Computed values

Crystal, Functional, Interface energy E_int [J m-2]
Ca3Au/CdTe(110) Schottky junction, r²SCAN, -2.27
Mo on AlGaAs2(001), r²SCAN, 1.48